Computed values

| crystal | space group | theory | remark | result |
|---|---|---|---|---|
| GeBi₂S₄ | I4̄m2, no. 119 | LDA | - | unit-cell volume (Z = 2) 326.3 Å³ |
| Rh₃AsP | I2₁2₁2₁, no. 24 | PET-OMat-S (machine-learned potential) | - | volume of the conventional unit cell (20 atoms) 298.2 Å³ |
| TiSi | Cmcm | r²SCAN | - | conventional cell volume 118.2 Å³; number of atoms in the cell 8 |
| Cs₂AgCuCl₆ | I4/mmm, no. 139 | HSEsol | - | unit cell volume 535.8 Å³; number of formula units Z 2 |
| Ti₅Pb | Cmmm, no. 65 | HSE06 | - | unit-cell volume (Z = 2) 217.3 Å³ |
| CdZn₃O₄ | Amm2, no. 38 | PBEsol | - | unit cell volume 213.4 Å³; number of formula units Z 2 |
| Rb₄HCl₂Br | P2/m, no. 10 | r²SCAN | - | volume of the unit cell 289.0 Å³; number of formula units Z 1; volume per atom 36.13 Å³ |
| Fe₂Co₃Ga | P4/mmm, no. 123 | PET-OMat-S (machine-learned potential) | - | unit cell volume (6 atoms) 70.07 Å³ |
| Rb₂V₂Sb₂O₇ | P3̄m1, no. 164 | PBE+U | - | cell volume (Z = 1) 274.6 Å³ |
| Hf₃N | P6₃22, no. 182 | HSE06 | - | cell volume V 139.8 Å³; number of formula units Z 2 |
| KAgC₂ | P4/mmm, no. 123 | PBEsol | - | conventional cell volume (Z = 1) 93.93 Å³; volume per atom 23.48 Å³ |
| Cd4ZnS4Se | R3m | r2SCAN+rVV10 | - | unit cell volume (hexagonal axes) 734.8 Å³; number of formula units Z 3 |
| SrAu₃ | R3̄m, no. 166 | r²SCAN | - | unit cell volume (hexagonal axes, Z = 3) 289.7 Å³; volume per atom 24.14 Å³ |
| CaHfIr₂ | P4/mmm, no. 123 | r²SCAN | - | volume of the unit cell (Z = 1) 74.16 Å³ |
| thallium(III) phosphate | Pnma, no. 62 | r2SCAN+rVV10 | - | conventional cell volume 316.1 Å³; number of formula units Z 4 |
| NaPd₃Hg₅ | P6/mmm, no. 191 | r²SCAN | - | cell volume V (Z = 2) 401.9 Å³ |
| Rb₃NbSe₄ | Pnma, no. 62 | r2SCAN+rVV10 | - | volume of the unit cell (32 atoms) 1114 Å³; volume per atom 34.80 Å³ |
| SnGe₂O₆ | C2, no. 5 | LDA | doubtful: it relaxed to a cell whose proportions differ from the given one's by over 8% | unit cell volume 236.8 Å³; number of formula units Z 2 |
| cadmium metastannate | C2/m, no. 12 | MACE-MPA-0+D3(BJ) (machine-learned potential) | - | volume of the conventional unit cell (20 atoms) 281.1 Å³; volume per atom 14.06 Å³ |
| BaAgSn | Imm2 | PET-OMat-S (machine-learned potential) | - | conventional cell volume (12 atoms) 372.5 Å³ |
| Nb₂CAs MAX phase | - | PBE+D3 | - | unit cell volume 112.0 Å³; number of formula units Z 2; volume per atom 14.00 Å³ |
| L12 NbIr₃ | - | HSE06 | - | unit cell volume (Z = 1) 58.42 Å³; volume per atom 14.60 Å³ |
| Y₂Ir₄InSn₃ | P4̄m2, no. 115 | r²SCAN | - | conventional cell volume 209.3 Å³; number of atoms in the cell 10; volume per atom 20.93 Å³ |
| lithium oxychloride | Pm3̄m, no. 221 | r2SCAN+rVV10 | - | unit-cell volume 56.40 Å³; number of atoms in the cell 5 |
| sodium hexafluorohafnate | P3̄1m, no. 162 | PBE0 | - | volume of the conventional unit cell (Z = 1) 127.2 Å³ |
| beta-H₂CoO₂ | - | rev-vdW-DF2 | - | volume of the conventional unit cell 38.58 Å³; number of atoms in the cell 5 |
| Mg₆Te₅Se | C2/m, no. 12 | SevenNet-l3i5 (machine-learned potential) | - | unit cell volume 616.3 Å³; number of atoms in the cell 24 |
| TaPtS₄ | P2/m, no. 10 | rev-vdW-DF2 | - | cell volume (Z = 1) 117.7 Å³; volume per atom 19.62 Å³ |
| ZrFe₄Au | F4̄3m, no. 216 | BEEF-vdW | - | volume of the conventional unit cell (24 atoms) 341.6 Å³; volume per atom 14.23 Å³ |
| LaRuSi | P4/nmm, no. 129 | r2SCAN+rVV10 | - | volume of the unit cell (Z = 2) 127.5 Å³ |
| W₂MoSi₂C₅ | P3m1, no. 156 | HSE06 | - | unit cell volume 116.9 Å³; number of formula units Z 1 |
| Ca₅AuZn₄ | P4/mmm, no. 123 | r2SCAN+D3(BJ)-ATM | - | volume of the unit cell (10 atoms) 237.4 Å³ |